[r2SCAN] Hf2HgB2Te [P3m1], wavelength: 1064, thickness: 10: lowest principal plasma energy = 2.30 eV, spectral reflectance at 1064 nm = 60 %, negative of the ratio of the real to the imaginary part of the permittivity at 1064 nm = 0.25, lightness L* = 75, colour coordinate a* = -1, CIE b* = 5
[r2SCAN+rVV10] SrAs [R-3m], wavelength: 633, thickness: 10: lowest principal plasma energy = 0.92 eV, second-largest principal plasma energy ħω_p as a fraction of the largest = 0.63, spectral reflectance at 633 nm = 42 %, negative of the ratio of the real to the imaginary part of the permittivity at 633 nm = 0.63, lightness L* = 69, colour coordinate a* = 0.00
[r2SCAN+rVV10] TaNbN2Br2 [Pmm2]: lowest principal plasma energy = 0.28 eV, solar absorption efficiency of a flat surface = 59 %, negative of the ratio of the real to the imaginary part of the permittivity at 633 nm = 0.00, spectral reflectance at 633 nm = 45 %
[PBEsol] dicalcium nitride [R-3m], wavelength: 1550, thickness: 10: lowest principal plasma energy = 0.95 eV, second-largest principal plasma energy ħω_p as a fraction of the largest = 1, width of the transparency window above the lowest plasmon = 0.30 eV, spectral reflectance at 1550 nm = 66 %, negative of the ratio of the real to the imaginary part of the permittivity at 1550 nm = 3.43, lightness L* = 56
[r2SCAN] Hf4CN3 [Pm-3m]: lowest principal plasma energy = 7.54 eV, solar absorption efficiency of a flat surface = 19 %, negative of the ratio of the real to the imaginary part of the permittivity at 800 nm = 5.27, spectral reflectance at 800 nm = 93 %, daylight transmittance at a film thickness of 10 nm = 67 %, polarization contrast in reflectance at 800 nm = 0 points
[r2SCAN] Li2MgPb3 [P-3m1]: lowest principal plasma energy = 8.60 eV, solar absorption efficiency of a flat surface = 10 %, negative of the ratio of the real to the imaginary part of the permittivity at 633 nm = 6.59, spectral reflectance at 633 nm = 94 %, daylight transmittance at a film thickness of 10 nm = 45 %, polarization contrast in reflectance at 633 nm = 0 points
[r2SCAN] L10 NiZn [P4/mmm], wavelength: 633, thickness: 10: lowest principal plasma energy = 5.31 eV, spectral reflectance at 633 nm = 61 %, negative of the ratio of the real to the imaginary part of the permittivity at 633 nm = 0.59, lightness L* = 78, colour coordinate a* = 1, CIE b* = 17
[r2SCAN+rVV10] K2Ag2BH4 [R3m]: lowest principal plasma energy = 0.07 eV, solar absorption efficiency of a flat surface = 59 %, negative of the ratio of the real to the imaginary part of the permittivity at 633 nm = 0.45, spectral reflectance at 633 nm = 44 %, daylight transmittance at a film thickness of 10 nm = 74 %, polarization contrast in reflectance at 633 nm = 44 points
[r2SCAN+rVV10] Sr2NbO4 [I4/mmm]: lowest principal plasma energy = 0.28 eV, solar absorption efficiency of a flat surface = 66 %, negative of the ratio of the real to the imaginary part of the permittivity at 633 nm = 0.00, spectral reflectance at 633 nm = 5 %
[PBEsol] KNb2O5 [I41/amd], wavelength: 633, thickness: 10: lowest principal plasma energy = 0.87 eV, second-largest principal plasma energy ħω_p as a fraction of the largest = 1, width of the transparency window above the lowest plasmon = 0.08 eV, spectral reflectance at 633 nm = 24 %, negative of the ratio of the real to the imaginary part of the permittivity at 633 nm = 0.00, lightness L* = 42
[r2SCAN] ZrBrClF [P21/m]: lowest principal plasma energy = 0.08 eV, solar absorption efficiency of a flat surface = 69 %, negative of the ratio of the real to the imaginary part of the permittivity at 633 nm = 0.00, spectral reflectance at 633 nm = 36 %, daylight transmittance at a film thickness of 10 nm = 98 %